DFT results

Formula, Space group, Functional, Result
BaTe2O7, Imma, r2SCAN, unit cell volume (40 atoms) 582.0 Å³; volume per atom 14.55 Å³
CuCrVO4, Imma, PBE+U, unit cell volume 347.2 Å³; number of atoms in the cell 28
CaRh2PdB2, Cmmm, r2SCAN, unit cell volume (Z = 2) 159.5 Å³
Ru2As3P, Pm, PET-MAD-S 1.6 (machine-learned potential), unit cell volume 97.98 Å³; number of formula units Z 1; volume per atom 16.33 Å³